Task: estimate the LDA result for K3RbSeTe (R3m, #160).
Answer: enthalpy of formation -1.17 eV atom⁻¹

Task: estimate the r²SCAN result for the yttrium silver silicide YAgSi (Pnma, #62).
Answer: enthalpy of formation -0.62 eV atom⁻¹

Q: What does r²SCAN give for Ti2CH (R-3m)?
A: The enthalpy of formation is -0.77 eV atom⁻¹.

Q: What does r2SCAN+rVV10 give for the lithium indium zirconium bromide LiInZrBr6 (P-31c, #163)?
A: The enthalpy of formation is -1.42 eV atom⁻¹.

Q: What does SevenNet-l3i5 (machine-learned potential) give for KPbGeO3F (P-6m2, #187)?
A: The enthalpy of formation is -1.61 eV atom⁻¹.

Q: What does r²SCAN give for intermetallic Pu3Au4Zn2 (C2/m, #12)?
A: The enthalpy of formation is -0.61 eV atom⁻¹.

Q: What does r²SCAN give for intermetallic Cr3Fe (Pm-3n, #223)?
A: The enthalpy of formation is 0.30 eV atom⁻¹.

Task: estimate the HSE result for InBNAs (R3m) (remark: doubtful: it includes the strain energy of another functional's geometry).
Answer: enthalpy of formation 0.26 eV atom⁻¹